Within DFT (PBEsol), LuCrB$_{4}$ in Cmmm, No. 65 (remark: metallic, and in good metals electrons carry most of the heat) is found to have a mean sound velocity (Debye average) of 5.68 km/s, a maximum sound velocity over all directions of 8.35 km/s, a minimum sound velocity over all directions of 4.85 km/s, a polycrystalline specific acoustic impedance ρv_L of 65.4 MRayl and an amorphous limit of the lattice thermal conductivity at 300 K from the Cahill model of 1.65 W/(m·K).